[HSE06] AgAuBaO4Sr [P-1] (remark: doubtful): hole effective mass (harmonic mean over directions) = 0.580 mₑ
[r²SCAN+rVV10] Au(001)–CuAl2-type Ta2Si(112) interface: W_sep = 3.40 J/m^2, min(W_sep, 2γ_metal) = 2.79 J/m^2, contact angle θ = 0 deg, interfacial separation = 1.58 angstrom
[r²SCAN+SOC] ScCdNi4 [F-43m]: average DOS within approximately ±0.2 eV of the Fermi level = 0.631 states/eV per atom
[r2SCAN] Ga8Sr3Zn3 [Immm]: resistivity–mean free path product along the worst axis = 36.2 ×10⁻¹⁶ Ω m²
[r²SCAN+rVV10] ZnF2(110)/HfS2(0001) interface, lattice match 2: W_sep = 0.255 J/m^2, minimum atom–atom distance between film and substrate = 2.94 angstrom, interfacial dipole = 0.219 eV
[MACE-MPA-0 (machine-learned potential)] Au3GaSn [P21/m]: G_VRH = 10.21 GPa, isotropic Young's modulus in the Voigt–Reuss–Hill (VRH) scheme = 29.12 GPa, Voigt-Reuss-Hill Poisson ratio ν_VRH = 0.426, v_L (polycrystal) = 2.554 km s⁻¹, aggregate shear-wave velocity V_S = 0.915 km s⁻¹, Θ_D (elastic) = 111.8 K
[r2SCAN] Sc3HfIr4 [I4/mmm]: EFG asymmetry parameter η at the Hf site = 0.00
[r²SCAN+U] GeMnO4 [Cmmm]: maximum phonon frequency = 846 1/cm, phonon band centre = 448 1/cm, first-moment Debye temperature = 860 K, ZPE = 83.4 meV atom⁻¹, specific heat at constant volume at 298 K = 0.531 J/(g K)
[r²SCAN+rVV10] C8H14O10S2 [P21]: ⟨q_Bader⟩(C) = 0.46 e, ⟨q_Bader⟩(H) = 0.18 e, ⟨q_Bader⟩(O) = -1.27 e, ⟨q_Bader⟩(S) = 3.20 e
[HSE06 + spin-orbit coupling] Na2O7Si2Zn2 [Ama2], free carriers (electrons): S at carrier concentration 1e+18 cm⁻³ and T = 600 K = -482 μV/K, S at carrier concentration 1e+19 cm⁻³ and T = 600 K = -286 μV/K, S at carrier concentration 1e+20 cm⁻³ and T = 600 K = -117 μV/K
[r²SCAN+rVV10] AsCsPo2 [R-3m]: n-type DOS effective mass = 0.088 mₑ, conduction band effective density of states N_c at 300 K = 6.6e+17 cm^-3, E_CB2 − E_CB1 = 1.51 eV, m_h* = 0.74 mₑ, hole DOS mass m_dh = 3.3 mₑ, N_V (300 K) = 1.5e+20 cm^-3
[r2SCAN] CTiV2 [Cmcm]: resistivity–mean free path product along the worst axis = 21.0 ×10⁻¹⁶ Ω m²
[r²SCAN with HSE06 band edges] BiMg3N [Pm-3m], Bi-site vacancy, in the growth limit that most favours this defect: formation energy with the Fermi level at midgap = 1.22 eV
[r²SCAN+rVV10] AuBaPtSb2 [P21/m]: volume per atom = 25 A^3/atom
[r²SCAN+U+rVV10] Br2ClInMn [P21/m]: total magnetic moment per atom = 0.0 μ_B/atom
[PET-OMAD-S (machine-learned potential)] AlGaRh12Zr2 [I4/mmm]: bulk modulus K = 222 GPa
[r²SCAN+U] Li6CoO4 [P42/nmc], at 300 K: lattice thermal conductivity along the a axis = 5.5 W/m·K, lattice thermal conductivity along [010] = 5.5 W/m·K, c-axis lattice thermal conductivity = 6.3 W/m·K
[r2SCAN] Fe2Pt [Immm]: unscreened intraband plasma energy = 6.30 eV, unscreened plasma energy (minimum over polarisation directions) = 6.20 eV, energy of the lowest plasmon mode = 21.97 eV, plasmonic FOM (−Re ε/Im ε) at 633 nm = 0.18, solar absorptance of an opaque sample = 36 %, light transmittance τ_v of a 10 nm layer = 20 %
[r2SCAN] sillimanite (Al2O5Si), (100) surface, terminated by 2 O over AlSi: calculated surface gap = 4.98 eV
[r2SCAN] Fe4CoNi [C2/m]: average Bader volume per Fe atom = 11.3 Å3, average Bader volume per Co atom = 11.9 Å3, average Bader volume per Ni atom = 12.3 Å3
[r2SCAN] EuZn13 [Fm-3c]: Eu-5d N(E_F) per eV per Eu atom = 0.48, Eu-4f N(E_F) per eV per Eu atom = 0.22, Zn-3d N(E_F) per eV per Zn atom = 0.004
[r²SCAN+rVV10] CdTe(110)/MnF2(100) interface: W_sep = 0.49 J/m^2, minimum atom–atom distance between film and substrate = 2.33 angstrom, interfacial dipole = -0.32 eV
[r²SCAN with HSE06 band edges] ZrAl3 deposited on SiGe(001) (remark: this method failed its lab check): Schottky barrier Φ_n = 0.07 eV, Schottky barrier Φ_p = 0.96 eV
[r²SCAN+rVV10] CsGaS3Yb [Cmcm]: magnitude of C_Q(Ga) = 30.8 MHz, highest-frequency Ga NQR line = 16.4 MHz
[PBEsol] CoNi [Pnma], (102) surface: work function = 5.0 eV
[r²SCAN+rVV10] melt-quenched amorphous SnO2-ZnO (35 mol% ZnO, balance SnO2) (remark: a learned potential made the glass): mass per unit volume = 6.38 g/cm3
[r²SCAN+rVV10] CsTl2Br2Cl [I4/mmm]: ΔE(VB1–VB2) = 0.22 eV
[r2SCAN] IrNi2Zr [Pmmn]: formation enthalpy = -0.5 eV/atom
[r²SCAN + spin-orbit coupling] Ba3H2O5Sc2 [I4/mmm]: bandgap (r2SCAN, SOC included) = 4.14 eV
[SCAN+rVV10] GaIrRhZn [F-43m]: average DOS within approximately ±0.2 eV of the Fermi level = 0.226 states/eV per atom, mean Fermi speed = 10.01 10⁵ m/s
[r²SCAN+U] GdVxTi1−xO3 (x = 0.5) [Pnma], randomly mixed alloy: enthalpy of mixing = -9.8 meV atom⁻¹, interaction parameter of mixing Ω_mix = -0.196 eV per shared site, net spin moment m_s = 1.10 μ_B/atom, theoretical density = 7.22 g/cm3, relative excess volume V^E/V_Vegard = 0.1 %
[r²SCAN+rVV10] lanthanum digermanide (LaGe2) [P6/mmm]: theoretical density = 6.60 g/cm3, signed distance to the hull of all other phases (positive above) = 58 meV atom⁻¹, cohesive energy E_c = 4.84 eV/atom, DOS(E_F) = 0.69 per eV per atom; vs experiment: LaGe2 (α-ThSi2 type, I41/amd): density = 7.059 g/cm³ (pycnometric)